Calculations on SrCa$_3$V$_4$O$_{12}$ (#6) with r2SCAN+U yield a single-crystal elastic constant C11 of 302 GPa, a single-crystal elastic constant C12 of 139 GPa, a single-crystal elastic constant C13 of 120 GPa, a single-crystal elastic constant C22 of 274 GPa, a single-crystal elastic constant C23 of 117 GPa and a single-crystal elastic constant C33 of 307 GPa.

Calculations on Cu$_2$AgZn$_8$ (#12) with r²SCAN yield a single-crystal elastic constant C46 of 3.5 GPa.

With r²SCAN, we obtain for AgMgZnF6 (C2/c) a single-crystal elastic constant C46 of -7.8 GPa.

With r2SCAN+U, we obtain for AgCo(SO$_4$)$_2$ (#2) a single-crystal elastic constant C24 of -1.7 GPa, a single-crystal elastic constant C25 of -2.1 GPa, a single-crystal elastic constant C26 of 4.1 GPa, a single-crystal elastic constant C34 of -1.5 GPa, a single-crystal elastic constant C35 of 0.2 GPa and a single-crystal elastic constant C36 of 0.4 GPa.

With r²SCAN, we obtain for Ag$_2$Zn(SCN)$_4$ (#15) a single-crystal elastic constant C46 of 0.0 GPa.

Calculations on In$_2$CrZr$_2$Se$_6$ (#12) with r2SCAN+rVV10 yield a single-crystal elastic constant C11 of 89.3 GPa, a single-crystal elastic constant C12 of 18.4 GPa, a single-crystal elastic constant C13 of 20.6 GPa, a single-crystal elastic constant C22 of 75.0 GPa, a single-crystal elastic constant C23 of 15.1 GPa and a single-crystal elastic constant C33 of 57.0 GPa.

Calculations on Ca$_5$MgZn$_2$ (#140) with r²SCAN yield a single-crystal elastic constant C11 of 36.2 GPa, a single-crystal elastic constant C12 of 22.8 GPa, a single-crystal elastic constant C13 of 21.6 GPa, a single-crystal elastic constant C33 of 30.4 GPa, a single-crystal elastic constant C44 of 14.7 GPa and a single-crystal elastic constant C66 of 14.1 GPa.

Calculations on Co$_5$Zn$_2$SiB$_2$ (#127) with r²SCAN yield a single-crystal elastic constant C11 of 373 GPa, a single-crystal elastic constant C12 of 169 GPa, a single-crystal elastic constant C13 of 156 GPa, a single-crystal elastic constant C33 of 441 GPa, a single-crystal elastic constant C44 of 143 GPa and a single-crystal elastic constant C66 of 106 GPa.

Calculations on C$_6$H$_{10}$CoO$_6$ (#15) with r2SCAN+U+rVV10 yield a single-crystal elastic constant C46 of -1.0 GPa.

Calculations on orthorhombic Sr$_2$Si with r²SCAN yield a single-crystal elastic constant C44 of 15.6 GPa, a single-crystal elastic constant C55 of 17.7 GPa and a single-crystal elastic constant C66 of 27.4 GPa.

With r²SCAN, we obtain for Sc$_3$MgCu$_2$ (#123) a single-crystal elastic constant C11 of 124 GPa, a single-crystal elastic constant C12 of 44.6 GPa, a single-crystal elastic constant C13 of 53.1 GPa, a single-crystal elastic constant C33 of 90.6 GPa, a single-crystal elastic constant C44 of 57.0 GPa and a single-crystal elastic constant C66 of 39.5 GPa.

With r²SCAN, we obtain for MgPdPtIn (#216) a single-crystal elastic constant C11 of 145 GPa, a single-crystal elastic constant C12 of 133 GPa and a single-crystal elastic constant C44 of 72.2 GPa.

Calculations on V$_4$Mo$_3$Ru (#123) with r²SCAN yield a single-crystal elastic constant C11 of 376 GPa, a single-crystal elastic constant C12 of 223 GPa, a single-crystal elastic constant C13 of 146 GPa, a single-crystal elastic constant C33 of 455 GPa, a single-crystal elastic constant C44 of 76.6 GPa and a single-crystal elastic constant C66 of 147 GPa.

Calculations on TiV2O6 (C2/m) with r2SCAN+U yield a single-crystal elastic constant C46 of 26.9 GPa.

Calculations on TiV$_2$Mo$_3$B$_4$ (#38) with r²SCAN yield a single-crystal elastic constant C44 of 219 GPa, a single-crystal elastic constant C55 of 224 GPa and a single-crystal elastic constant C66 of 231 GPa.

Calculations on HfTi$_2$Ni$_3$PdAs$_4$ (#6) with r²SCAN yield a single-crystal elastic constant C44 of 76.3 GPa, a single-crystal elastic constant C55 of 65.1 GPa, a single-crystal elastic constant C66 of 76.7 GPa, a single-crystal elastic constant C15 of 4.2 GPa, a single-crystal elastic constant C25 of 3.8 GPa and a single-crystal elastic constant C35 of 4.0 GPa.

Calculations on La$_2$Rh$_3$Cu (#166) with r²SCAN yield a single-crystal elastic constant C11 of 181 GPa, a single-crystal elastic constant C12 of 93.5 GPa, a single-crystal elastic constant C13 of 101 GPa, a single-crystal elastic constant C33 of 207 GPa, a single-crystal elastic constant C44 of 23.0 GPa and a single-crystal elastic constant C14 of 8.9 GPa.

Calculations on LaY$_2$InC (#123) with r²SCAN yield a single-crystal elastic constant C11 of 156 GPa, a single-crystal elastic constant C12 of 44.2 GPa, a single-crystal elastic constant C13 of 27.7 GPa, a single-crystal elastic constant C33 of 140 GPa, a single-crystal elastic constant C44 of 47.6 GPa and a single-crystal elastic constant C66 of 66.9 GPa.

Calculations on La$_8$Ge$_5$P (#82) with r²SCAN yield a single-crystal elastic constant C11 of 101 GPa, a single-crystal elastic constant C12 of 32.3 GPa, a single-crystal elastic constant C13 of 31.3 GPa, a single-crystal elastic constant C33 of 94.9 GPa, a single-crystal elastic constant C44 of 25.5 GPa and a single-crystal elastic constant C66 of 26.0 GPa.

With r²SCAN, we obtain for Ta$_3$Al$_2$Si$_4$ (#5) a single-crystal elastic constant C46 of -3.2 GPa.

With r²SCAN, we obtain for K$_4$Na$_2$Pd(HIO$_6$)$_2$·8H$_2$O (#2) a single-crystal elastic constant C24 of 3.2 GPa, a single-crystal elastic constant C25 of 2.9 GPa, a single-crystal elastic constant C26 of -1.8 GPa, a single-crystal elastic constant C34 of 11.0 GPa, a single-crystal elastic constant C35 of 0.1 GPa and a single-crystal elastic constant C36 of 2.3 GPa.

Calculations on Pd(BF$_4$)F (#15) with r2SCAN+rVV10 yield a single-crystal elastic constant C46 of -7.9 GPa.

With r²SCAN, we obtain for MoCoGa (F-43m) a single-crystal elastic constant C11 of 333 GPa, a single-crystal elastic constant C12 of 136 GPa and a single-crystal elastic constant C44 of 97.6 GPa.

Calculations on CuCNH$_2$S$_2$ (#19) with r²SCAN yield a single-crystal elastic constant C44 of 12.5 GPa, a single-crystal elastic constant C55 of 18.8 GPa and a single-crystal elastic constant C66 of 22.2 GPa.

Calculations on C$_{16}$H$_{12}$N$_4$O$_4$Zn (#15) with r2SCAN+rVV10 yield a single-crystal elastic constant C44 of 5.3 GPa, a single-crystal elastic constant C55 of 16.1 GPa, a single-crystal elastic constant C66 of 11.1 GPa, a single-crystal elastic constant C15 of -5.0 GPa, a single-crystal elastic constant C25 of 9.6 GPa and a single-crystal elastic constant C35 of 5.1 GPa.

Calculations on Ca$_2$UO$_5$ (#14) with r²SCAN yield a single-crystal elastic constant C44 of 39.5 GPa, a single-crystal elastic constant C55 of 31.1 GPa, a single-crystal elastic constant C66 of 16.4 GPa, a single-crystal elastic constant C15 of 2.8 GPa, a single-crystal elastic constant C25 of -9.6 GPa and a single-crystal elastic constant C35 of 1.9 GPa.

Calculations on Mg$_2$In$_3$Ga$_4$ (#2) with r²SCAN yield a single-crystal elastic constant C44 of 5.6 GPa, a single-crystal elastic constant C55 of 15.5 GPa, a single-crystal elastic constant C66 of 7.7 GPa, a single-crystal elastic constant C14 of -2.8 GPa, a single-crystal elastic constant C15 of -8.6 GPa and a single-crystal elastic constant C16 of -3.7 GPa.

With r²SCAN, we obtain for SmCuSi (P63/mmc) a single-crystal elastic constant C11 of 199 GPa, a single-crystal elastic constant C12 of 48.4 GPa, a single-crystal elastic constant C13 of 75.7 GPa, a single-crystal elastic constant C33 of 106 GPa and a single-crystal elastic constant C44 of 57.6 GPa.

With r2SCAN+rVV10, we obtain for ICl$_3$ (#2) a single-crystal elastic constant C45 of 1.8 GPa, a single-crystal elastic constant C46 of -0.9 GPa and a single-crystal elastic constant C56 of 0.3 GPa.

With r²SCAN, we obtain for Li$_3$Nb$_4$O$_{12}$ (#1) a single-crystal elastic constant C11 of 163 GPa, a single-crystal elastic constant C12 of 50.7 GPa, a single-crystal elastic constant C13 of 69.7 GPa, a single-crystal elastic constant C22 of 158 GPa, a single-crystal elastic constant C23 of 55.4 GPa and a single-crystal elastic constant C33 of 213 GPa.

With r2SCAN+rVV10 and r2SCAN, we obtain for Na2ZnSn2S6 (Fdd2) a single-crystal elastic constant C11 of 59.7 GPa, a single-crystal elastic constant C12 of 16.8 GPa, a single-crystal elastic constant C13 of 23.4 GPa, a single-crystal elastic constant C22 of 47.7 GPa, a single-crystal elastic constant C23 of 16.4 GPa and a single-crystal elastic constant C33 of 38.8 GPa.

Calculations on La$_2$Ni$_2$O$_5$ (#84) with r2SCAN+U yield a single-crystal elastic constant C11 of 228 GPa, a single-crystal elastic constant C12 of 109 GPa, a single-crystal elastic constant C13 of 82.2 GPa, a single-crystal elastic constant C33 of 319 GPa, a single-crystal elastic constant C44 of 49.1 GPa and a single-crystal elastic constant C66 of 71.5 GPa.